crystal  symmetry  functional  result
orthorhombic NiBTe$_3$  Pnnm, no. 58  r2SCAN+rVV10  formation energy 0.07 eV/atom
triclinic Co$_4$Al$_{11}$  P$\bar{1}$, no. 2  r2SCAN  computed band gap 0.00 eV